Computed values

Within HSE06, as a correction to r²SCAN+rVV10, monoclinic ordered AgTe0.5S1.5(11-1) surface (#9) (remark: about 0.4 eV more on a face of like energy) is found to have a surface ionisation energy (IE) of the most stable crystal face calculated with HSE06 of 5.91 eV and a surface HSE06 electron affinity of 3.94 eV. monoclinic In2(NH2)S2F(100) surface (#12) was studied in HSE06, as a correction to r²SCAN+rVV10, where its surface ionisation energy (IE) of the most stable crystal face calculated with HSE06 equals 6.87 eV and its surface HSE06 electron affinity equals 4.96 eV.